{"formula": "Cs4Cd2Br3Cl5", "sg": "Pm", "xc": "r2SCAN meta-GGA", "conventional cell volume [Å³]": 546.4, "number of formula units Z": 1}
{"formula": "PrScGe", "sg": "I4/mmm", "xc": "r2SCAN meta-GGA", "conventional cell volume (12 atoms) [Å³]": 303.2}
{"formula": "K2SnCd2Te4", "sg": "C2/m", "xc": "GGA-PBEsol", "conventional cell volume (18 atoms) [Å³]": 607.6}
{"formula": "Ba4Mn3Ti(P2O7)4", "sg": "P1", "xc": "r2SCAN+U", "conventional cell volume (Z = 1) [Å³]": 581.2}
{"formula": "Li2BaSe2", "sg": "P-3m1", "xc": "r2SCAN meta-GGA", "conventional cell volume [Å³]": 127.9, "number of atoms in the cell": 5, "volume per atom [Å³]": 25.57}
{"formula": "Ti2Nb3Co4CuGe5", "sg": "R3m", "xc": "r2SCAN meta-GGA", "conventional cell volume (hexagonal axes) [Å³]": 681.8, "number of atoms in the cell": 45}
{"formula": "MnFe8Ru3Pd4", "sg": "P4mm", "xc": "MACE-MPA-0 (machine-learned potential)", "conventional cell volume [Å³]": 212.5, "number of formula units Z": 1, "volume per atom [Å³]": 13.28}
{"formula": "Nb2AgCo3", "sg": "R-3m", "xc": "GGA-PBEsol", "conventional cell volume (hexagonal axes) [Å³]": 241.0, "number of atoms in the cell": 18}
{"formula": "vacancy-ordered double perovskite K2SnI6", "sg": "Fm-3m", "xc": "PET-OMat-S (machine-learned potential)", "conventional cell volume (36 atoms) [Å³]": 1636}
{"formula": "MnB", "sg": "I4_1/amd", "xc": "r2SCAN meta-GGA", "conventional cell volume [Å³]": 134.2, "number of atoms in the cell": 16}
{"formula": "In4PAsSb2", "sg": "C2", "xc": "GGA-PBEsol", "conventional cell volume [Å³]": 977.1, "number of formula units Z": 4}
{"formula": "Zr2N2Te", "sg": "Cmcm", "xc": "r2SCAN meta-GGA", "conventional cell volume [Å³]": 335.2, "number of atoms in the cell": 20}
{"formula": "Pt8Pb", "sg": "I4/mmm", "xc": "SevenNet-l3i5 (machine-learned potential)", "conventional cell volume [Å³]": 298.7, "number of atoms in the cell": 18, "volume per atom [Å³]": 16.59}
{"formula": "PdCuZnAl", "sg": "F-43m", "xc": "r2SCAN+SOC", "conventional cell volume (Z = 4) [Å³]": 215.0, "volume per atom [Å³]": 13.44}
{"formula": "Ca2LaCu2Zn2Si4", "sg": "Immm", "xc": "r2SCAN meta-GGA", "conventional cell volume [Å³]": 424.4, "number of atoms in the cell": 22}
{"formula": "IrMn8", "sg": "I4/mmm", "xc": "HSE06 hybrid DFT", "remark": "not the ground state; doubtful", "conventional cell volume [Å³]": 193.8, "number of atoms in the cell": 18}
{"formula": "ScMo2", "sg": "P6_3/mmc", "xc": "r2SCAN meta-GGA", "conventional cell volume (12 atoms) [Å³]": 217.1}
{"formula": "RbGaSe3", "sg": "P21/c", "xc": "r2SCAN+rVV10", "conventional cell volume (Z = 4) [Å³]": 606.2, "volume per atom [Å³]": 30.31}
{"formula": "AlGaAs2", "sg": "Pmn2_1", "xc": "DFT-LDA", "conventional cell volume (8 atoms) [Å³]": 178.8}
{"formula": "AlB2-type MoB2", "xc": "DFT-LDA", "conventional cell volume (Z = 1) [Å³]": 25.39}
{"formula": "Mo5B3", "sg": "I4/mcm", "xc": "r2SCAN meta-GGA", "conventional cell volume (Z = 4) [Å³]": 375.7}
{"formula": "B2 YRh", "sg": "Pm-3m", "xc": "optB86b-vdW", "conventional cell volume (2 atoms) [Å³]": 39.36}
{"formula": "BaB2C4", "sg": "Ama2", "xc": "r2SCAN meta-GGA", "conventional cell volume [Å³]": 372.7, "number of atoms in the cell": 28, "volume per atom [Å³]": 13.31}
{"formula": "WRu4", "sg": "I4/m", "xc": "GGA-PBEsol", "conventional cell volume (10 atoms) [Å³]": 138.5}